DFT results

* Ba6Te2Se3S (space group C2/m), calculated at 300 K: r2SCAN+rVV10 median mean free path (MFP) of heat-conducting phonons 33 nm, κ-weighted median phonon speed 1.7 km s⁻¹, median phonon scattering time for heat-carrying modes 17 ps
* HfY2O5 (space group Pnma), calculated at 300 K: r2SCAN median mean free path (MFP) of heat-conducting phonons 47 nm, κ-weighted median phonon speed 2.9 km s⁻¹, median phonon scattering time for heat-carrying modes 16 ps
* Rh2Cs3F9 (space group P63/mmc), calculated at 300 K: r2SCAN median mean free path (MFP) of heat-conducting phonons 9.5 nm, κ-weighted median phonon speed 1.3 km s⁻¹, median phonon scattering time for heat-carrying modes 7.0 ps